{"compound": "ReTeS", "space_group": "F-43m", "method": "DFT-r2SCAN", "vibrational entropy S_vib at T = 50 K [J/(mol K)]": 8.1, "vibrational entropy S_vib at T = 100 K [J/(mol K)]": 27.9, "vibrational entropy S_vib at T = 200 K [J/(mol K)]": 63.0, "vibrational entropy S_vib at T = 298 K [J/(mol K)]": 88.5, "vibrational entropy S_vib at T = 600 K [J/(mol K)]": 138.0, "vibrational entropy S_vib at T = 1000 K [J/(mol K)]": 175.5}
{"compound": "ScTiRh2", "space_group": "P4/mmm", "method": "DFT-r2SCAN", "distance to the convex hull [meV per atom]": 47, "atomization energy per atom [eV/atom]": 5.80, "D(EF) [per eV per atom]": 0.93, "bare Sommerfeld coefficient [mJ/(mol K²)]": 8.72, "ρ [g cm⁻³]": 7.94}
{"compound": "Co2NiIn2", "space_group": "R3m", "method": "PBEsol+DMFT", "Sommerfeld coefficient γ [mJ/(mol K²)]": 103.65}
{"compound": "Ca2MgSi2", "space_group": "P4/mbm", "method": "DFT-r2SCAN", "distance to the convex hull [meV per atom]": 87, "atomization energy per atom [eV/atom]": 3.50, "D(EF) [per eV per atom]": 0.46, "bare Sommerfeld coefficient [mJ/(mol K²)]": 5.45, "ρ [g cm⁻³]": 2.27}
{"compound": "hexagonal La(OH)3", "method": "DFT-r2SCAN", "vibrational entropy S_vib at T = 50 K [J/(mol K)]": 8.4, "vibrational entropy S_vib at T = 100 K [J/(mol K)]": 30.1, "vibrational entropy S_vib at T = 200 K [J/(mol K)]": 79.8, "vibrational entropy S_vib at T = 298 K [J/(mol K)]": 121.8, "vibrational entropy S_vib at T = 600 K [J/(mol K)]": 212.8, "vibrational entropy S_vib at T = 1000 K [J/(mol K)]": 286.3, "measured": "standard entropy = 117.8 J/(mol K)"}
{"compound": "Sc2HfZr", "space_group": "R3m", "method": "DFT-r2SCAN", "distance to the convex hull [meV per atom]": 69, "atomization energy per atom [eV/atom]": 4.97, "D(EF) [per eV per atom]": 1.15, "bare Sommerfeld coefficient [mJ/(mol K²)]": 10.84, "ρ [g cm⁻³]": 6.35, "heat of formation with spin-orbit effects included [eV/atom]": 0.053}
{"compound": "RuIrCo", "space_group": "P3m1", "method": "PBEsol+DMFT", "Sommerfeld coefficient γ [mJ/(mol K²)]": 19.455}
{"compound": "cubic BaSnO3", "space_group": "Pm-3m", "method": "r2SCAN, harmonic, at constant volume", "harmonic heat capacity CV at 298 K (r2SCAN) [J/(mol K)]": 103.0}
{"compound": "Y5GaSe5", "space_group": "C2/m", "method": "r2SCAN+rVV10", "distance to the convex hull [meV per atom]": 43, "atomization energy per atom [eV/atom]": 5.39, "D(EF) [per eV per atom]": 0.11, "bare Sommerfeld coefficient [mJ/(mol K²)]": 3.0, "ρ [g cm⁻³]": 5.23}
{"compound": "TiV4W5", "space_group": "P4/mmm", "method": "DFT-r2SCAN", "distance to the convex hull [meV per atom]": 46, "atomization energy per atom [eV/atom]": 6.36, "D(EF) [per eV per atom]": 1.01, "bare Sommerfeld coefficient [mJ/(mol K²)]": 23.8, "ρ [g cm⁻³]": 13.22, "heat of formation with spin-orbit effects included [eV/atom]": -0.022}
{"compound": "amorphous ZnO-HfO2-In2O3 (molar ratio 76:19.8:4.2)", "method": "r2SCAN+rVV10", "remark": "a learned potential made the glass", "phonon contribution to the entropy at 300 K [k_B per atom]": 2.80, "zero-point vibrational energy [meV per atom]": 59.1}
{"compound": "CoPtSi", "space_group": "F-43m", "method": "DFT-PBEsol", "lowest zone-centre optic mode frequency (negative when imaginary) [cm⁻¹]": 231.8, "average linear thermal expansion coefficient at 300 K [ppm/K]": 7.237, "average Grüneisen parameter at 300 K": 1.754, "Cp at 300 K [J/(mol K)]": 67.77, "entropy (298.15 K) [J/(mol K)]": 81.57}
{"compound": "Ni6SnGeSe8", "space_group": "Imm2", "method": "PBEsol+DMFT", "Sommerfeld coefficient γ [mJ/(mol K²)]": 58.26}
{"compound": "Ti4NbZn3", "space_group": "Pmmm", "method": "DFT-r2SCAN", "distance to the convex hull [meV per atom]": 27, "atomization energy per atom [eV/atom]": 3.87, "D(EF) [per eV per atom]": 0.70, "bare Sommerfeld coefficient [mJ/(mol K²)]": 13.20, "ρ [g cm⁻³]": 6.27}
{"compound": "SrCu4Sb2", "space_group": "P42/mnm", "method": "DFT-r2SCAN", "distance to the convex hull [meV per atom]": 116, "atomization energy per atom [eV/atom]": 3.45, "D(EF) [per eV per atom]": 0.27, "bare Sommerfeld coefficient [mJ/(mol K²)]": 4.41, "ρ [g cm⁻³]": 7.27, "heat of formation with spin-orbit effects included [eV/atom]": -0.243}
{"compound": "Sr2Zr7O16", "space_group": "R-3", "method": "DFT-r2SCAN", "vibrational entropy S_vib at T = 50 K [J/(mol K)]": 20, "vibrational entropy S_vib at T = 100 K [J/(mol K)]": 98, "vibrational entropy S_vib at T = 200 K [J/(mol K)]": 295, "vibrational entropy S_vib at T = 298 K [J/(mol K)]": 468, "vibrational entropy S_vib at T = 600 K [J/(mol K)]": 845, "vibrational entropy S_vib at T = 1000 K [J/(mol K)]": 1150}